| crystal | space group | theory | result |
|---|---|---|---|
| CsKS3 | No. 36 | r2SCAN+rVV10 | CBM effective mass 0.75 mₑ |
| Au3CuS2 | No. 141 | DFT (r2SCAN) | enthalpy of formation -0.08 eV/atom |